Calculated properties

[SevenNet-0 (machine-learned potential)] MgRuAgSi (No. 216): lowest optical phonon at the zone centre (negative if imaginary) = 65.77 cm⁻¹
[HSEsol] Mg3Ir2CuIn3(10-10) surface (No. 189), 19.8 Å film (remark: doubtful): density of states within about 0.2 eV of the Fermi level = 0.350 states/eV per atom